DFT results

[DFT (r2SCAN)] Na₂Pd₃O₄ (#71): elastic constant (C11) = 264 GPa, elastic constant (C12) = 115 GPa, elastic constant (C13) = 52.0 GPa, elastic constant (C22) = 270 GPa, elastic constant (C23) = 45.5 GPa, elastic constant (C33) = 124 GPa
[DFT (r2SCAN)] MnB₄ (#58): thermal pressure at 300 K (a) = 4.4 MPa/K, thermal pressure at 300 K (b) = 3.8 MPa/K, thermal pressure at 300 K (c) = 3.6 MPa/K
[DFT (r2SCAN)] Mg₃Cu₄Ge₄ (#71): states at the Fermi level = 0.28 per eV per atom
[DFT (r2SCAN)] Hf₂ZrFe₄As₄ (#6): volume = 16.6 Å³ per atom
[DFT (r2SCAN)] Ca2B2O5 (P212121): elastic constant (C11) = 120 GPa, elastic constant (C12) = 54.9 GPa, elastic constant (C13) = 65.8 GPa, elastic constant (C22) = 197 GPa, elastic constant (C23) = 65.2 GPa, elastic constant (C33) = 159 GPa
[r2SCAN+rVV10] amorphous Ge34As21Se45 (remark: a learned potential made the glass): harmonic heat capacity (100 K) = 0.221 J/(g K), harmonic heat capacity (150 K) = 0.268 J/(g K), harmonic heat capacity (200 K) = 0.291 J/(g K), harmonic heat capacity (250 K) = 0.303 J/(g K), harmonic heat capacity (300 K) = 0.310 J/(g K), harmonic heat capacity (400 K) = 0.318 J/(g K)
[HSE06 + SOC] PdSb₂S₄ (#14): undoped conductivity over relaxation time (900 K) = 0.0019 ×10¹⁸ per Ω m s
[DFT (r2SCAN)] MgHf₃Fe₈ (#160): states at Fermi level with spin-orbit coupling = 0.59 per eV per atom, cohesive energy with spin-orbit coupling = 4.87 eV/atom